Calculations on ilmenite-type lithium metaniobate with PET-OMAD-S (machine-learned potential) yield a unit cell volume (hexagonal axes, 30 atoms) of 330.8 Å³.